Calculated properties

Crystal, Symmetry, Case, Theory, Remark, Result
Er2SiBr2, P-3m1, -, HSE06+D3, 4f levels left out, "computed smallest direct band-gap energy Eg,dir 0.70 eV"
CdAg2SiSe4, I-42m, -, HSE06, -, "computed smallest direct band-gap energy Eg,dir 1.46 eV; computed band gap including spin-orbit coupling 1.40 eV"
YSI, Pmmn, -, HSE06, -, "computed smallest direct band-gap energy Eg,dir 3.55 eV; computed band gap including spin-orbit coupling 3.36 eV; computed direct band gap with SOC 3.36 eV"
KGa2PaBr8 (potassium gallium protactinium bromide), P2/m, -, HSE06, -, "computed smallest direct band-gap energy Eg,dir 1.65 eV; computed band gap including spin-orbit coupling 1.45 eV; computed direct band gap with SOC 1.47 eV"
Ba3CuSb2O9, C2/m, -, HSE06, -, "computed smallest direct band-gap energy Eg,dir 1.85 eV; computed band gap including spin-orbit coupling 1.78 eV"
NiK2IO6, C2/m, -, HSE06, -, "computed smallest direct band-gap energy Eg,dir 2.81 eV; computed band gap including spin-orbit coupling 2.76 eV"
sodium borohydride, P42/nmc, -, HSE06, -, "computed smallest direct band-gap energy Eg,dir 7.67 eV; computed band gap including spin-orbit coupling 7.62 eV"
C5H6Cl2GaN, P-1, -, HSE06, -, "computed smallest direct band-gap energy Eg,dir 4.98 eV; computed band gap including spin-orbit coupling 4.92 eV"
Mg3ZnS4, Pmn21, -, HSE06, -, "computed smallest direct band-gap energy Eg,dir 4.29 eV"
LaYTiO5 (lanthanum yttrium titanium oxide), P21/c, -, r²SCAN, -, "computed smallest direct band-gap energy Eg,dir 4.32 eV"
LiVF3, R3c, -, HSE06, -, "computed smallest direct band-gap energy Eg,dir 3.77 eV"
BC2N, R3m, -, HSE06, -, "computed smallest direct band-gap energy Eg,dir 7.24 eV"
Cs2PbBr6 (cesium lead bromide), Fm-3m, -, HSE06, -, "computed smallest direct band-gap energy Eg,dir 1.12 eV; computed band gap including spin-orbit coupling 1.04 eV; computed direct band gap with SOC 1.04 eV"
C20H16N4O16Yb2, P-1, -, r2SCAN+rVV10, -, "computed smallest direct band-gap energy Eg,dir 0.40 eV; computed band gap including spin-orbit coupling 0.46 eV"
Al4TiO8 (aluminum titanium oxide), C2/m, -, HSE06, -, "computed smallest direct band-gap energy Eg,dir 4.19 eV"
Sr4Zr3O10, Pbca, -, HSE06, -, "computed smallest direct band-gap energy Eg,dir 5.36 eV"
Rb2PaPu2S6 (rubidium protactinium plutonium sulfide), C2/m, -, HSE06, -, "computed smallest direct band-gap energy Eg,dir 2.08 eV"
WNaKO2F4, P4/nmm, -, HSE06, -, "computed smallest direct band-gap energy Eg,dir 4.07 eV; computed band gap including spin-orbit coupling 4.06 eV; computed direct band gap with SOC 4.06 eV"
HgTi2Br6 (mercury titanium bromide), C2/m, -, HSE06, -, "computed smallest direct band-gap energy Eg,dir 1.97 eV; computed band gap including spin-orbit coupling 1.89 eV"
Li2AgPaSe4 (lithium silver protactinium selenide), P2/m, -, HSE06, -, "computed smallest direct band-gap energy Eg,dir 1.14 eV; computed band gap including spin-orbit coupling 0.99 eV; computed direct band gap with SOC 0.99 eV"
Cs2CuNbSe4 (cesium copper niobium selenide), Fddd, geometry optimized at the r²SCAN+rVV10 level, an optimally tuned hybrid with spin-orbit coupling, -, "computed smallest direct band-gap energy Eg,dir 3.57 eV"
Sr3Zr2O7 (strontium zirconium oxide), Cmcm, -, HSE06, -, "computed smallest direct band-gap energy Eg,dir 5.16 eV"
AgRhF5 (silver rhodium fluoride), C2/c, -, HSE06, -, "computed smallest direct band-gap energy Eg,dir 0.50 eV"
Al4SnS7 (aluminum tin sulfide), Pc, -, r²SCAN, -, "computed smallest direct band-gap energy Eg,dir 3.42 eV; computed band gap including spin-orbit coupling 3.20 eV"